Calculated properties

| compound | symmetry | method | formation energy [eV/atom] |
|---|---|---|---|
| tetragonal Cs4KAu5 | P4/mmm | r2SCAN | -0.35 |
| La2NiZn3 | Pmm2 | r2SCAN | -0.36 |
| Ca12Fe8Zr8SnSi3O48 | I-4 | r2SCAN+U | -3.06 |
| rhombohedral Pb2Zn2S3Se | R-3m | PET-OMAD-S (machine-learned potential) | -0.48 |
| monoclinic Hg3Se2Br2 | C2/m | r2SCAN+D4 | -0.45 |
| tetragonal Y2InGe2 | P4/mbm | r2SCAN | -0.81 |
| triclinic La17GdO24Cl6 | P1 | r2SCAN | -3.57 |
| orthorhombic Ca2InAlS5 | Cmc21 | r2SCAN | -1.63 |